{"compound": "intermetallic CaY5Ru4", "space_group": "P4/mmm", "method": "r2SCAN meta-GGA", "ΔHf [eV/atom]": -0.27}
{"compound": "CdZn7O8 (cadmium zinc oxide)", "space_group": "P3m1", "method": "HSE06 hybrid DFT", "ΔHf [eV/atom]": -1.46}
{"compound": "CoNi2PdN (cobalt nickel palladium nitride)", "space_group": "P4/mmm", "method": "r2SCAN meta-GGA", "ΔHf [eV/atom]": -0.02}
{"compound": "LiNbSe3 (lithium niobium selenide)", "space_group": "R3c", "method": "LAK", "remark": "doubtful: it includes the strain energy of another functional's geometry", "ΔHf [eV/atom]": -0.86}
{"compound": "intermetallic Ag8Al3Ga3", "space_group": "Pm", "system": "Pm ordered phase, 42% dissimilar pairs", "method": "PET-OMat-S (machine-learned potential)", "ΔHf [eV/atom]": -0.03}
{"compound": "CuFPSr", "space_group": "P4/mmm", "method": "r2SCAN+rVV10", "ΔHf [eV/atom]": -2.03}
{"compound": "intermetallic Ba3Ag4Al2", "space_group": "C2/m", "method": "r2SCAN meta-GGA", "ΔHf [eV/atom]": -0.24}
{"compound": "S2Te2Y3", "space_group": "C2/m", "method": "r2SCAN+rVV10", "ΔHf [eV/atom]": -2.03}
{"compound": "Fe2Pd4S3Se", "space_group": "Cm", "method": "rMS-RPBEl", "remark": "doubtful: it includes the strain energy of another functional's geometry", "ΔHf [eV/atom]": -0.17}
{"compound": "TlAuNpTe3", "space_group": "P21/m", "method": "r2SCAN+rVV10", "ΔHf [eV/atom]": -0.67}
{"compound": "Li4GaAl3O8 (lithium gallium aluminum oxide)", "space_group": "R-3m", "method": "r2SCAN meta-GGA", "ΔHf [eV/atom]": -2.76}
{"compound": "AuZr4N3", "space_group": "P63/mmc", "method": "r2SCAN meta-GGA", "ΔHf [eV/atom]": -1.56}
{"compound": "Pd5Cu2Ga", "space_group": "Pbam", "method": "r2SCAN meta-GGA", "ΔHf [eV/atom]": -0.33}
{"compound": "Y2Pd12Ga7", "space_group": "P-3", "method": "r2SCAN meta-GGA", "ΔHf [eV/atom]": -0.74}
{"compound": "intermetallic NiPt2Au", "space_group": "P4mm", "method": "r2SCAN meta-GGA", "ΔHf [eV/atom]": -0.01}
{"compound": "Hf8Ru3Pd", "space_group": "P4/mmm", "method": "HSE06 hybrid DFT", "ΔHf [eV/atom]": -0.57}
{"compound": "intermetallic BaTi3Ga5", "space_group": "Cm", "method": "r2SCAN meta-GGA", "ΔHf [eV/atom]": -0.49}
{"compound": "Sc5Bi4Te (scandium bismuth telluride)", "space_group": "Immm", "method": "PET-MAD-S 1.6 (machine-learned potential)", "ΔHf [eV/atom]": -0.97}
{"compound": "Sr2CoO2Cl2", "space_group": "I4/mmm", "method": "r2SCAN+U", "ΔHf [eV/atom]": -2.50}
{"compound": "Cu6BeSnS8 (copper beryllium tin sulfide)", "space_group": "F-43m", "method": "r2SCAN meta-GGA", "ΔHf [eV/atom]": -0.44}
{"compound": "B2Ga3P5", "space_group": "Imm2", "method": "r2SCAN meta-GGA", "ΔHf [eV/atom]": -0.35}
{"compound": "WMo2N (tungsten molybdenum nitride)", "space_group": "R-3m", "method": "r2SCAN meta-GGA", "ΔHf [eV/atom]": 0.03}
{"compound": "Co0.75Cr0.25Si", "space_group": "P213", "system": "random alloy", "method": "r2SCAN meta-GGA", "ΔHf [eV/atom]": -0.36}
{"compound": "Zr10In3Sb3 (zirconium indium antimonide)", "space_group": "P-62m", "method": "r2SCAN meta-GGA", "ΔHf [eV/atom]": -0.61}